Sr₂RhZn (R3m), (11-20) face, 6.5 Å film / PBEsol+DMFT / Sommerfeld constant 7.256 mJ/(mol K²)
CaLaNiNbO₆ (P-1) / a learned potential, harmonic, on a structure that the potential relaxed and DFT didn't / upper-to-lower edge frequency ratio of the lowest phonon band gap (machine-learning potential, 1 if no gap) 1.03 / vibrational zero-point energy calculated with a machine learning force field 61.7 meV atom⁻¹ / S_vib (298 K, MLIP) 205 J/(mol K)
Ba₄Gd₂Cd₃S₁₀ (Cmc2₁) / r2SCAN+rVV10 / phonon contribution to the entropy (T = 50 K) 101 J/(mol K) / phonon contribution to the entropy (T = 100 K) 266 J/(mol K) / phonon contribution to the entropy (T = 200 K) 522 J/(mol K) / phonon contribution to the entropy (T = 298 K) 695 J/(mol K) / phonon contribution to the entropy (T = 600 K) 1016 J/(mol K) / phonon contribution to the entropy (T = 1000 K) 1256 J/(mol K)
Ag₂GeTe₃ (Cmc2₁) / r2SCAN+rVV10 / phonon contribution to the entropy (T = 50 K) 66.6 J/(mol K) / phonon contribution to the entropy (T = 100 K) 135.6 J/(mol K) / phonon contribution to the entropy (T = 200 K) 226.8 J/(mol K) / phonon contribution to the entropy (T = 298 K) 283.8 J/(mol K) / phonon contribution to the entropy (T = 600 K) 387.0 J/(mol K) / phonon contribution to the entropy (T = 1000 K) 462.6 J/(mol K)